Computed values

HSE06 predicts that Ba3Hf3GeS10 in P-1, No. 2 has a calculated electronic band gap of 1.85 eV.
HSE03 predicts that ScGaN2 in R-3m, No. 166 (pressurized to 16 GPa) has a calculated electronic band gap of 2.37 eV.
WC predicts that hexagonal titanium diboride (-4.5% isotropic strain within the (0001) plane) has a calculated electronic band gap of 0.00 eV. Experimentally, unstrained TiB2 (P6/mmm) has a band gap of 0 eV (a metal, no gap).
PBE+SOC gives rock salt rubidium bromide (pressurized to 1 GPa) a calculated electronic band gap of 4.20 eV. Experimentally, RbBr (rock salt, Fm-3m) at ambient pressure has a band gap of 7.2 eV (mostly low-temperature values).
HSE06 gives Cs4TeS5 in Pmc21 a calculated electronic band gap of 2.10 eV.
GW (G0W0@r2SCAN) predicts that lithium beryllium phosphate (LiBePO4) in R3, No. 146 (start: r²SCAN) has a calculated electronic band gap of 10.02 eV.
PBE gives TaSiC2 in P-4m2 a calculated electronic band gap of 0.00 eV.
HSE06 gives CsWO3(OH) in P21, No. 4 a calculated electronic band gap of 6.12 eV.
HSE06 gives wurtzite indium mononitride a calculated electronic band gap of 0.72 eV. Experimentally, it has a band gap of 0.69 eV (wurtzite, 298 K).
PBEsol predicts that RbN3 in P4/mmm (+3% biaxial strain in the (100) plane) has a calculated electronic band gap of 3.61 eV.
r2SCAN+rVV10 predicts that CsIr2As2 in I4/mmm, No. 139 has a calculated electronic band gap of 0.00 eV.
PBE+D3 gives 2H-stannic sulfide (-1% isotropic strain within the (0001) plane) a calculated electronic band gap of 1.46 eV. When unstrained SnS2 (CdI2 type, P-3m1) is measured, the band gap is 2.21 eV (single crystal, 300 K, indirect, allowed transitions, optical absorption).
HSE06 gives KAgI2 in Pna21 a calculated electronic band gap of 3.59 eV.
PBEsol gives Rb2Sb2Al2O7 in P-3m1, No. 164 (constrained to the K2Sb2Al2O7 lattice) a calculated electronic band gap of 3.38 eV.
LDA gives In2AlP2Sb in P3m1 (on the lattice of Ga2AlP2Sb) a calculated electronic band gap of 0.00 eV.
optB88-vdW gives Hf2CP in R-3m, No. 166 a calculated electronic band gap of 0.00 eV.